Within r2SCAN + SOC, LiAc4CuO8 in Cmmm is found to have a valence-band spin splitting of 0.00 meV, a linear-in-k valence-band spin-splitting parameter of 0.00 eV Å, a spin splitting ΔCB of 0.00 meV and a spin-splitting coefficient αCB of 0.00 eV Å. Within r²SCAN, NiRuZnGe in Pmmm is found to have an average Bader charge of Ni of -0.15 e, an average Bader charge of Ru of -0.48 e, an average Bader charge of Zn of 0.43 e and an average Bader charge of Ge of 0.20 e. C13H16Br2Zr in No. 2 was studied in r2SCAN+rVV10, where its E_f equals -0.2 eV per atom. Within r2SCAN+U, Sr2FeGaO5 in No. 36 (T/K = 300) is found to have an intragrain lattice thermal conductivity along a for a grain size of 100 nm of 3.1 W/(m K), an intragrain lattice thermal conductivity along b for a grain size of 100 nm of 1.5 W/(m K) and a lattice thermal conductivity κL of an individual 100 nm crystallite along the c axis of 1.6 W/(m K). Within r²SCAN, PuRuSi in No. 62 is found to have an orbital-resolved DOS at EF for Pu 6d (eV⁻¹ per Pu atom) of 0.28, an orbital-resolved DOS at EF for Pu 5f (eV⁻¹ per Pu atom) of 1.03, an orbital-resolved DOS at EF for Ru 4d (eV⁻¹ per Ru atom) of 0.36 and an orbital-resolved DOS at EF for Si 3p (eV⁻¹ per Si atom) of 0.16. Tl2Co(H2P2O7)2·2H2O in P-1 was studied in r2SCAN+U, where its effective density of states in the valence band at 300 K equals 8.6e+20 cm⁻³, its VB1–VB2 splitting in the spin channel of the VBM equals 0.04 eV and its depth of the opposite-spin valence-band top below the VBM equals 0.57 eV. Mg_Y in rock-salt yttrium mononitride in No. 225 (growth conditions most conducive to defect formation) was studied in r2SCAN with HSE06 band edges, where its charge-state 0 formation energy (EF at the VB maximum) equals 2.13 eV and its charge-state -1 formation energy (EF at the VB maximum) equals 2.13 eV. Ag7Zn2GaSn2 in No. 65 was studied in r²SCAN, where its CIE 1976 lightness equals 90, its a* coordinate in CIELAB color space equals 0.00, its color parameter b* equals 6 and its C* (CIELAB color) equals 6. Y3BiO6 in No. 148 was studied in r²SCAN, where its K/μ equals 2.51, its longitudinal acoustic velocity equals 5.94 km s⁻¹, its transverse sound velocity equals 3.03 km s⁻¹, its average speed of sound equals 3.39 km s⁻¹, its ΘD equals 405 K and its amorphous limit of the lattice thermal conductivity equals 1.1 W/(m K). Within SevenNet-l3i5+D3(BJ) (machine-learned potential), SbIn3Te6 in No. 11 (remark: without LO-TO splitting) is found to have a highest phonon wavenumber at q = 0 (without LO–TO splitting) of 161 cm-1. CsPuVSe4 in No. 11 was studied in r2SCAN+rVV10, where its mean atomic volume equals 30 A^3/atom. AlSiTe in R-3m was studied in diffusion Monte Carlo on cohesion (with LDA's fixed nodes, against r2SCAN), where its ΔE_coh (DMC − DFT) equals 0.06 eV per atom. A 2D form of HfTaSe2Te2 in No. 12 (N = 2 layers) was studied in MS-B86bl (remark: doubtful), where its density of electronic states g(E) within roughly 0.2 eV on either side of the Fermi level equals 0.487 states/eV per atom. Pd9PtZn2 in No. 123 was studied in r²SCAN, where its orbital-resolved DOS at EF for Pd 4d (eV⁻¹ per Pd atom) equals 1.30, its orbital-resolved DOS at EF for Pt 5d (eV⁻¹ per Pt atom) equals 1.66 and its orbital-resolved DOS at EF for Zn 3d (eV⁻¹ per Zn atom) equals 0.010. Sr2Au3Al4Sb in No. 115 was studied in r²SCAN, where its interband contribution to ε2 at 0.5 eV equals 85, its interband contribution to ε2 at 0.75 eV equals 64, its interband contribution to ε2 at 1 eV equals 40, its interband contribution to ε2 at 1.25 eV equals 23, its interband contribution to ε2 at 1.5 eV equals 16 and its interband contribution to ε2 at 2 eV equals 12. Within r²SCAN, a (111)-oriented surface of Cu5CdV2O12 in No. 201 is found to have a γ_surf of 0.9 J m-2. Nb8Ge in Fmmm was studied in r²SCAN, where its CIE 1976 lightness equals 81, its a* coordinate in CIELAB color space equals 2, its color parameter b* equals 5 and its C* (CIELAB color) equals 6. Within r2SCAN + SOC, Sr4P2Se in Fd-3m is found to have a valence-band spin splitting of 0.00 meV, a linear-in-k valence-band spin-splitting parameter of 0.00 eV Å, a spin splitting ΔCB of 0.00 meV and a spin-splitting coefficient αCB of 0.00 eV Å. Within r²SCAN, orthorhombic iridium monosilicide is found to have a density of electronic states g(E) within roughly 0.2 eV on either side of the Fermi level of 0.410 states/eV per atom. Within r²SCAN, Ba2Pd2Ag in No. 15 is found to have a CIE 1976 lightness of 71, an a* coordinate in CIELAB color space of 2, a color parameter b* of 2 and a C* (CIELAB color) of 2. Sr2Rh2Ir in No. 71 was studied in r²SCAN, where its E_f equals -0.3 eV per atom. C migration by the vacancy mechanism in Al2O3 (θ-phase, on O's site, paired with a vacancy of O, charge -2) was studied in CCSD(T) embedded in RPA+ (remark: At the highest saddle the closed shell isn't the lowest electronic state; The program warned of gap_may_close; A doubles amplitude reaches 0.17, so one determinant may be a poor start; this method missed its lab check), where its E_mig for diffusion along [0 1 0] equals 4.04 eV. Within GGA-PBEsol, neutral V_Nb in Ta2NbIr in No. 131 (32 atoms per supercell, pure elements as reference) is found to have an energy of formation of 3.4 eV. Within r²SCAN, La5Mg4In4 in I4/m is found to have a lanthanum 5d occupation number per atom of 2.2, a La 5d-band center vs. EF (occupied states) of -1.29 eV, a lanthanum 4f occupation number per atom of 0.1, a La 4f-band center vs. EF (occupied states) of -0.83 eV, an indium 5s occupation number per atom of 1.3 and an In 5s-band center vs. EF (occupied states) of -5.49 eV. Mg2Pt2ZnSi in No. 72 was studied in r²SCAN, where its orbital-resolved DOS at EF for Pt 5d (eV⁻¹ per Pt atom) equals 0.18, its orbital-resolved DOS at EF for Zn 3d (eV⁻¹ per Zn atom) equals 0.007 and its orbital-resolved DOS at EF for Si 3p (eV⁻¹ per Si atom) equals 0.45. Rb2K3PuO6 in No. 12 was studied in r2SCAN+U, where its μ0M equals 0.051 T. Within r2SCAN+rVV10, RbNaPbCl6 in No. 149 is found to have a size of the Cl NMR quadrupolar coupling CQ of 37.5 MHz and a highest ν_NQR(Cl) of 18.8 MHz. Within r²SCAN, Rb2UHfO6 in No. 225 is found to have an E_f of -3.1 eV per atom. Within r²SCAN, Ba4GaNbO8 in P21/c is found to have a computed electronic band gap of 3.7 eV. Within r2SCAN+rVV10, Cs2NaCmCl6 in Fm-3m is found to have an energy above the convex hull of 0.0 meV/atom, a crystal binding energy relative to isolated atoms of 3.94 eV per atom, a calculated density of 4.00 g cm⁻³, a total magnetic moment of 7 μB per formula unit and a ΔEf with SOC of -2.466 eV per atom. Within r²SCAN, Fe3Co2Ir3 in No. 99 is found to have an E_f of -0.1 eV per atom. V5Cr6Mn in No. 65 was studied in r²SCAN, where its vanadium 3d occupation number per atom equals 3.9, its V 3d-band center vs. EF (occupied states) equals -1.52 eV, its chromium 3d occupation number per atom equals 5.2, its Cr 3d-band center vs. EF (occupied states) equals -1.70 eV, its manganese 3d occupation number per atom equals 5.6 and its Mn 3d-band center vs. EF (occupied states) equals -2.73 eV.